DFT results

formula  space group  case  theory  remark  result
O6Pb2TaTi  P4/mmm  -  PBEsol  -  density of states within about 0.2 eV of the Fermi level 0.297 states/eV per atom
La2Al3Ge  P-6m2  on the lattice of Sr2Al3Ge  PBEsol  -  density of states within about 0.2 eV of the Fermi level 0.489 states/eV per atom; Drude plasma energy (mean over directions) 3.446 eV; Drude plasma energy (in the basal plane) 3.696 eV; Drude plasma energy (along c) 2.884 eV; resistivity times mean free path, ρλ (mean over directions) 20.91 10⁻¹⁶ Ω m²; resistivity times mean free path, ρλ (in the basal plane) 18.30 10⁻¹⁶ Ω m²
DyTi2Co2  I4/mmm  -1.5% uniaxial strain along [100]  r2SCAN  -  density of states within about 0.2 eV of the Fermi level 1.060 states/eV per atom; spin polarisation near the Fermi level -36.74 %; largest spin moment on one atom 4.783 μB; uniaxial stress, positive in tension -2.199 GPa
LaPd2Ga  P63/mmc  -  PBEsol  -  density of states within about 0.2 eV of the Fermi level 0.505 states/eV per atom
LaCu2Al3  P6/mmm  -  PBEsol  -  density of states within about 0.2 eV of the Fermi level 0.313 states/eV per atom; shear modulus (Hill average) 59.97 GPa; Young's modulus (Hill average) 149.7 GPa; elastic constant C11 160.4 GPa; elastic constant C12 62.36 GPa; elastic constant C13 66.56 GPa
AlCrNiTi  F-43m  -  OFR2  -  density of states within about 0.2 eV of the Fermi level 0.802 states/eV per atom; mean Fermi velocity 1.086 10⁵ m/s; spin polarisation near the Fermi level -46.19 %; largest spin moment on one atom 3.502 μB
Mo2Te6V  C2/m  -  r²SCAN+rVV10  -  density of states within about 0.2 eV of the Fermi level 0.412 states/eV per atom; spin polarisation near the Fermi level 28.83 %; largest spin moment on one atom 1.938 μB
CuSe4Zn3  P-43m  -  PBEsol  doubtful: the average over energy may be far from the value at the Fermi level itself, and can even change the other way  density of states within about 0.2 eV of the Fermi level 0.561 states/eV per atom